Calculated properties

monoclinic BaCaMn4Bi4 intermetallic [No. 6] by DFT-PBEsol (remark: not the ground state) → volume of the unit cell 252.0 Å³, number of formula units Z 1
YCrO3 [Pnma] by r2SCAN+U → unit-cell volume 219.0 Å³, number of atoms in the cell 20